Simulation summary

[r2SCAN+D3(BJ)] Hf4Ni4BiSb3 [No. 42]: cell volume = 998.2 Å³, number of formula units Z = 4
[HSE06+D3] Bi2S2BrI [No. 25]: unit cell volume = 203.7 Å³, number of formula units Z = 1, volume per atom = 33.94 Å³
[r2SCAN] Sc4CuS2 [P63/mmc]: unit cell volume (14 atoms) = 271.3 Å³
[PBEsol] ScIn2AlO6 [No. 146]: unit cell volume (hexagonal axes, Z = 3) = 337.0 Å³